Simulation summary

Zr₂NbCo₂ (Immm, No. 71); r2SCAN; C44 36.4 GPa; C55 35.1 GPa; C66 50.2 GPa
Sc₃GaO₆ (R3̄, No. 148), (213̄4)-oriented surface; r2SCAN; valence band maximum below the vacuum level 5.66 eV
orthorhombic potassium cadmium fluoride; HSE06; theoretical band-gap energy 5.42 eV
NiCu₃In₂ (P3̄m1, No. 164), +1.2% biaxial strain in the (10-10) plane; MACE-MPA-0 (machine-learned potential); lowest ω_opt(Γ) (< 0 if imaginary) 70.26 cm⁻¹
lead(II) phosphate (C2/c, No. 15); r2SCAN; effective electron mass at 3° to the a* axis 0.59 m_e; effective mass of electrons along the crystallographic b axis 0.62 m_e; electron effective mass at 3° from the c axis 1.2 m_e
silver selenate (Fddd, No. 70), (001)-oriented surface, 12.5 Å film; HSE06; surface EA 4.87 eV
C₁₂H₃₂N₂Se₉ (C2, No. 5); rVV10; shear modulus (VRH average) 3.03 GPa; Young's modulus E in the Hill approximation 8.22 GPa; νH 0.358
Cs2EuTa6Cl18 (R-3); r2SCAN+rVV10; Eu spin moment magnitude (with SOC) 6.77 Bohr magnetons; total spin magnetic moment with spin-orbit coupling 6.93 μB per formula unit
Sr₂Pt₂Sn (C2/c, No. 15); r2SCAN; Pt 5d electron count per atom (filled states) 9.3; EF-referenced center of mass of the occupied Pt 5d partial DOS -3.22 eV; Sn 5s electron count per atom (filled states) 1.6; EF-referenced center of mass of the occupied Sn 5s partial DOS -7.65 eV; Sn 5p electron count per atom (filled states) 3.3; EF-referenced center of mass of the occupied Sn 5p partial DOS -2.88 eV
Ca2Au (Pnma); r2SCAN; ε′(633 nm) -11; imaginary part of the dielectric constant at a wavelength of 633 nm 13
HgSnS (Cmcm, No. 63), valence-band holes; r2SCAN + SOC (remark: The undoped crystal's own electrons and holes change the coefficient by 10 μV/K or more up to 10²⁰ per cm³ at 300 K, up to 10²⁰ at 600 K and up to 10²⁰ at 900 K, and the second set's often at heavier doping and lower temperature too. Those values, of which some even have their sign reversed, hang on the overlap, and on giving electrons and holes the same relaxation time. r2SCAN can close a real gap. HSE06 gives these bands no gap); Seebeck coefficient at 900 K and a carrier concentration of 1e+18 cm⁻³ -12 uV/K; Seebeck coefficient at 900 K and a carrier concentration of 1e+19 cm⁻³ -11 uV/K; Seebeck coefficient at 900 K and a carrier concentration of 1e+20 cm⁻³ -1 uV/K; Seebeck coefficient at 900 K and a carrier concentration of 1e+21 cm⁻³ 46 uV/K
a-Al₂O₃, Ni_Al; HSE06 (remark: this method missed its lab check; a learned potential made the glass); standard deviation of the vertical +1 → 0 trap level above the valence band edge, taken over sites 0.42 eV; standard deviation of the vertical 0 → -1 trap level above the valence band edge, taken over sites 0.44 eV; standard deviation of the vertical -1 → 0 trap level above the valence band edge, taken over sites 0.28 eV; standard deviation of the vertical -2 → -1 trap level above the valence band edge, taken over sites 0.70 eV
Ca4Pd2N (I4/mmm), neutral N interstitial, 35-atom cell, from the pure elements; LDA (remark: doubtful: it includes the strain energy of another functional's geometry); ΔEf -1.15 eV
Y3Mg2Pd3 (P63/mcm); r2SCAN; Y 4d electron count per atom (filled states) 2.1; EF-referenced center of mass of the occupied Y 4d partial DOS -1.95 eV; Pd 4d electron count per atom (filled states) 9.4; EF-referenced center of mass of the occupied Pd 4d partial DOS -3.39 eV
Sc₃ZrN₄ (Cmmm, No. 65); r2SCAN; transport spin polarization (negative if minority spins dominate) 0.00 %; smallest unscreened plasma frequency for any polarisation direction 4.92 eV; intraband plasma frequency maximised over crystal directions 5.15 eV; ρ × λ 16.7 10⁻¹⁶ Ω m²; best-axis ρλ product 16.2 10⁻¹⁶ Ω m²; ρ × λ (worst-case axis) 17.7 10⁻¹⁶ Ω m²
Hg2ZrS2 (P-3m1); r2SCAN+rVV10; convex hull distance ΔE_hull 40 meV per atom; cohesive energy 3.76 eV/atom; volumetric mass density 7.36 g cm⁻³; formation energy with SOC -1.012 eV/atom